Calculated properties

Task: estimate the r2SCAN+rVV10 result for Pb3ZrO5 (P21/c).
Answer: conventional cell volume 644.4 Å³, number of atoms in the cell 36 and volume per atom 17.90 Å³